DFT results

| crystal | space group | method | result |
|---|---|---|---|
| Zn3Se2Te | P3m1 | DFT-LDA | conventional cell volume 140.3 Å³; number of atoms in the cell 6 |
| CdHgTe2 | Pmn21 | DFT (PBE) | conventional cell volume 292.4 Å³; number of formula units Z 2; volume per atom 36.56 Å³ |
| PbHg2 | Fd-3m | DFT (PBE) | conventional cell volume 660.7 Å³; number of formula units Z 8 |
| Sr2MgAlIn2 | Cm | MS-PBEl | conventional cell volume (12 atoms) 354.1 Å³ |